Calculated properties

At the r²SCAN level, Er4RhIn in F-43m shows a ⟨V_Bader⟩(Er) of 21.5 Å^3, a ⟨V_Bader⟩(Rh) of 31.8 Å^3 and a ⟨V_Bader⟩(In) of 34.0 Å^3.